[DFT (LDA)] ZnCu3S4 in P-43m: volume of the unit cell = 137.6 Å³, number of atoms in the cell = 8
[DFT-r2SCAN] La6Rh5 in P-31m: volume of the unit cell (Z = 1) = 296.1 Å³
[DFT-HSE06] Mo4Mn5CrNi2 in C2/m: volume of the unit cell = 287.0 Å³, number of atoms in the cell = 24, volume per atom = 11.96 Å³
[DFT-PBEsol] TiRuNiZn in Pmmm: volume of the unit cell (Z = 1) = 51.24 Å³
[DFT (LDA)] Pd3Al7 in Im-3m: volume of the unit cell = 647.5 Å³, number of formula units Z = 4
[DFT-HSE06] Rb2CuAuO4 in Amm2: volume of the unit cell = 337.6 Å³, number of formula units Z = 2
[r2SCAN+rVV10] Nb3W2Mo3 in Immm: volume of the unit cell = 261.7 Å³, number of atoms in the cell = 16, volume per atom = 16.36 Å³
[DFT-PBEsol] CrPd2 in Fmmm: volume of the unit cell = 165.7 Å³, number of formula units Z = 4
[HISS+SOC] Li2LuBiTe4 in P2/m: volume of the unit cell (Z = 1) = 229.8 Å³
[DFT-r2SCAN] AgCuCdGeSe4 in C2: volume of the unit cell = 395.1 Å³, number of atoms in the cell = 16
[SevenNet-0 (machine-learned potential)] CuZnF4 in Cmmm: volume of the unit cell = 142.7 Å³, number of formula units Z = 2, volume per atom = 11.89 Å³
[PET-OMat-S (machine-learned potential)] Zn4Al in Cmmm: volume of the unit cell = 170.2 Å³, number of formula units Z = 2, volume per atom = 17.02 Å³
[PET-OMat-S (machine-learned potential)] ordered Ga0.75Al0.25N in R-3m: volume of the unit cell (hexagonal axes) = 226.2 Å³, number of atoms in the cell = 24, volume per atom = 9.426 Å³
[DFT-PBEsol] PtNiSi2 in Pmc21: volume of the unit cell = 106.6 Å³, number of formula units Z = 2
[DFT-r2SCAN] NaBaAl4O6N in P63mc: volume of the unit cell (26 atoms) = 323.4 Å³
[DFT-PBEsol] NiPtAu8 in P4/m: volume of the unit cell (Z = 1) = 161.4 Å³, volume per atom = 16.14 Å³